DFT results

Q: What does HSE06 + spin-orbit coupling give for monoclinic La2N2S (C2/c)?
A: The undoped Seebeck coefficient (600 K) is -66 μV/K and the undoped Seebeck coefficient (900 K) is -10 μV/K.

Task: estimate the DFT (r2SCAN) result for orthorhombic AgScSe2 (P212121).
Answer: mean phonon frequency (Ag) 67 cm-1, mean phonon frequency (Sc) 178 cm-1 and mean phonon frequency (Se) 139 cm-1

Q: What does DFT (r2SCAN) give for tetragonal Ca2BiF2 (I4/mmm)?
A: The field gradient Vzz (Ca) is 0.00 ×10²¹ V/m², the field gradient Vzz (Bi) is -74.9 ×10²¹ V/m², the field gradient's asymmetry (Bi) is 0.00, the quadrupole coupling size (Bi) is 765 MHz, the highest NQR line (Bi) is 127 MHz and the field gradient Vzz (F) is 0.98 ×10²¹ V/m².

Task: estimate the r2SCAN+D3(BJ) result for HfZrTi2S8 (P3m1).
Answer: mean electron effective mass 0.93 electron masses

Task: estimate the DFT (r2SCAN) result for the (001) post-perovskite magnesium metagermanate surface (Cmcm) (O termination above Ge, from the bulk band edges).
Answer: surface electron affinity 4.7 eV

Q: What does hybrid DFT (HSE06) give for monoclinic Ac4TiO4Se4 (C2/m)?
A: The theoretical band gap is 1.6 eV.

Task: estimate the r2SCAN+U result for RbFeCl3·2H2O (Pcca).
Answer: mean electron effective mass 31.00 electron masses

Task: estimate the DFT (r2SCAN) result for monoclinic K2Na3OsO6 (C2/m).
Answer: electron density of states mass 9.7 m_e, effective density of conduction states at 300 K 7.5e+20 per cm³, distance to the next conduction band of its spin 0.00 eV, hole mass 20 m_e, hole density of states mass 16 m_e and effective density of valence states at 300 K 1.6e+21 per cm³

Q: What does DFT (r2SCAN) give for orthorhombic ZrPdGa2 (Cmcm)?
A: The absorption of a small sphere in water (400 to 700 nm) is 13 μm²/μm³ and the absorption of a small sphere in water (700 to 1350 nm) is 4.4 μm²/μm³.

Q: What does DFT (r2SCAN) give for tetragonal La2Ni4GaP3 (P-4m2)?
A: The mean Bader charge (La) is 1.54 e, the mean Bader charge (Ni) is -0.16 e, the mean Bader charge (Ga) is 0.15 e and the mean Bader charge (P) is -0.86 e.

Q: What does DFT (r2SCAN) give for orthorhombic In8GaSn2 (Immm)?
A: The resistivity times mean free path along worst axis is 13.3 ×10⁻¹⁶ Ω m².

Task: estimate the DFT-LDA result for ScZrRuPt (F-43m).
Answer: lowest optical phonon at the zone centre (negative if imaginary) 114.4 cm⁻¹